{"compound": "amorphous Ge20P10Se52Te18", "method": "r²SCAN+rVV10", "remark": "a learned potential made the glass", "density [g/cm³]": 4.36}